Calculated properties

We ran PBEsol on C₃Ta₂Zr [P3̄m1] and found that its density of states within about 0.2 eV of the Fermi level is 0.285 states/eV per atom.
We ran r2SCAN on alpha-lanthanum dicarbide ((001) in-plane biaxial strain of +2.4%, no out-of-plane cell relaxation) and found that its density of states within about 0.2 eV of the Fermi level is 0.345 states/eV per atom, its mean Fermi velocity is 7.259 10⁵ m/s, its Drude plasma energy (mean over directions) is 5.523 eV, its Drude plasma energy (in the basal plane) is 4.977 eV, its Drude plasma energy (along c) is 6.479 eV and its resistivity times mean free path, ρλ (mean over directions) is 13.27 10⁻¹⁶ Ω m².
When CNNbW [P3m1] is calculated with r2SCAN, the density of states within about 0.2 eV of the Fermi level is 0.106 states/eV per atom, the Drude plasma energy (mean over directions) is 1.801 eV, the Drude plasma energy (in the basal plane) is 1.936 eV, the Drude plasma energy (along c) is 1.494 eV, the resistivity times mean free path, ρλ (mean over directions) is 56.76 10⁻¹⁶ Ω m² and the resistivity times mean free path, ρλ (in the basal plane) is 50.74 10⁻¹⁶ Ω m².
When CNb₂Ti [P6₃/mmc] is calculated with PBE, the density of states within about 0.2 eV of the Fermi level is 1.129 states/eV per atom.
We ran PBE on B2 AuZn and found that its density of states within about 0.2 eV of the Fermi level is 0.237 states/eV per atom and its mean Fermi velocity is 14.93 10⁵ m/s.
When A15 Mo3Ga [Pm-3n] is calculated with PBEsol, the density of states within about 0.2 eV of the Fermi level is 0.447 states/eV per atom.
When fluorite-type Ga₂Pt is calculated with r2SCAN, the density of states within about 0.2 eV of the Fermi level is 0.352 states/eV per atom, the mean Fermi velocity is 11.40 10⁵ m/s, the shear modulus (Hill average) is 23.27 GPa, the Young's modulus (Hill average) is 65.96 GPa, the elastic constant C11 is 153.8 GPa and the elastic constant C12 is 122.7 GPa.
When Au₂Ba [P6/mmm] (-0.5% equibiaxial strain in (101̄0)) is calculated with PBEsol, the density of states within about 0.2 eV of the Fermi level is 0.337 states/eV per atom, the mean Fermi velocity is 6.102 10⁵ m/s, the Drude plasma energy (mean over directions) is 4.238 eV, the resistivity times mean free path, ρλ (mean over directions) is 22.33 10⁻¹⁶ Ω m², the energy relative to the unstrained cell is 0.214 meV/atom and the mean in-plane stress, positive in tension is -0.264 GPa.
When CTaW [P3m1] is calculated with r2SCAN, the density of states within about 0.2 eV of the Fermi level is 0.319 states/eV per atom, the mean Fermi velocity is 6.962 10⁵ m/s, the shear modulus (Hill average) is 173.3 GPa, the Young's modulus (Hill average) is 436.0 GPa, the elastic constant C11 is 539.2 GPa and the elastic constant C12 is 147.6 GPa.
When lithium [Fm3̄m] is calculated with r2SCAN, the density of states within about 0.2 eV of the Fermi level is 0.460 states/eV per atom and the mean Fermi velocity is 8.628 10⁵ m/s.
When AlAsNV [P3m1] is calculated with PW91, the density of states within about 0.2 eV of the Fermi level is 0.553 states/eV per atom, the mean Fermi velocity is 3.007 10⁵ m/s, the spin polarisation near the Fermi level is 46.52 % and the largest spin moment on one atom is 1.817 μB.
We ran LDA on a (0 0 1)-oriented zirconium monogermanide surface [Fm3̄m] (d_slab = 5.4 Å) and found that its density of states within about 0.2 eV of the Fermi level is 0.422 states/eV per atom.